Calculated properties

r2SCAN+rVV10 run on BaCuO2 (Cmcm) finished: unit cell volume (Z = 4) = 255.0 Å³, volume per atom = 15.94 Å³
PET-MAD-S 1.6+D3(BJ) (machine-learned potential) run on fluorite-type MgF2 (Fm-3m) finished: volume of the unit cell (12 atoms) = 117.6 Å³
GGA-PBEsol run on LaPt2Al2 (I4/mmm) finished: unit cell volume = 193.1 Å³, number of formula units Z = 2
AM05 run on BaCa2SrNb2O9 (P-3m1) finished: cell volume = 237.7 Å³, number of formula units Z = 1
r²SCAN run on ScPdZn (I4mm) finished: unit cell volume = 99.30 Å³, number of atoms in the cell = 6
r²SCAN run on Hf2N2Te (P21/m) finished: volume of the unit cell (Z = 2) = 180.8 Å³
r²SCAN run on GeNb6O16 (P-1) finished: cell volume V (46 atoms) = 566.7 Å³
GGA-PBEsol run on wurtzite ZnTe (P63mc) finished: unit cell volume = 111.6 Å³, number of atoms in the cell = 4
r²SCAN run on LiTlO (Pmmn) finished: unit cell volume = 100.5 Å³, number of atoms in the cell = 6
GGA-PBEsol run on MnCo3Ni (Cm) (remark: doubtful) finished: cell volume = 103.5 Å³, number of atoms in the cell = 10, volume per atom = 10.35 Å³
optB88-vdW run on KS (Fm-3m) finished: unit cell volume (8 atoms) = 260.4 Å³
LDA run on InTe (R3m) finished: cell volume (hexagonal axes) = 410.9 Å³, number of atoms in the cell = 12
GGA-PBEsol run on Sc2MoGa5 (I4mm) finished: cell volume V (16 atoms) = 260.1 Å³
SG4 run on Ta5Ni (P2/m) finished: unit-cell volume = 99.29 Å³, number of formula units Z = 1, volume per atom = 16.55 Å³
r2SCAN+D3(BJ)-ATM run on Zn4SiGeO8 (F-43m) finished: unit cell volume = 555.6 Å³, number of formula units Z = 4
GGA-PBEsol run on TlIO3 (R3m) finished: unit-cell volume (hexagonal axes, Z = 3) = 265.1 Å³
r²SCAN run on FeCo2Ge3 (Cmmm) finished: unit cell volume (Z = 2) = 169.6 Å³, volume per atom = 14.13 Å³
GGA-PBE run on Y2CoAu (Fm-3m) finished: cell volume V (Z = 4) = 342.1 Å³, volume per atom = 21.38 Å³
r²SCAN run on Ca2Co3O8 (R-3m) finished: volume of the conventional unit cell (hexagonal axes) = 434.5 Å³, number of atoms in the cell = 39, volume per atom = 11.14 Å³
GGA-PBEsol run on beta-MoSi2 (P6222) finished: volume of the conventional unit cell = 119.0 Å³, number of formula units Z = 3, volume per atom = 13.22 Å³
r²SCAN run on NiPdSn8 (C222) finished: volume of the unit cell = 469.8 Å³, number of atoms in the cell = 20, volume per atom = 23.49 Å³
r²SCAN run on rutile GeO2 (P42/mnm) finished: unit cell volume = 56.10 Å³, number of formula units Z = 2, volume per atom = 9.350 Å³
r²SCAN run on Li2FeO3 (C2/m) finished: volume of the unit cell (Z = 4) = 201.1 Å³
GGA-PBEsol run on SrAl2S2Se2 (Cccm) finished: volume of the unit cell (28 atoms) = 685.4 Å³
PET-MAD-S 1.6 (machine-learned potential) run on Cu5Ge (P2/m) finished: unit cell volume (Z = 1) = 72.36 Å³
r2SCAN+rVV10 run on InBi3 (Pm-3m) finished: cell volume (Z = 1) = 119.9 Å³
SCAN run on cubic perovskite CsCdBr3 (Pm-3m) finished: cell volume V = 169.1 Å³, number of formula units Z = 1
PW91 run on Na2AuInP2 (P-4m2) finished: volume of the unit cell = 130.3 Å³, number of atoms in the cell = 6
r²SCAN run on Hf5Zr3Ti (P-62m) finished: unit-cell volume = 198.4 Å³, number of formula units Z = 1
HSE run on TaMnPd6 (P4/mmm) finished: unit cell volume = 120.9 Å³, number of formula units Z = 1
GGA-PBEsol run on AcOCl (P4/nmm) finished: volume of the conventional unit cell = 124.7 Å³, number of atoms in the cell = 6, volume per atom = 20.79 Å³
SevenNet-0 (machine-learned potential) run on GaF3 (Pm-3m) finished: unit-cell volume = 55.66 Å³, number of formula units Z = 1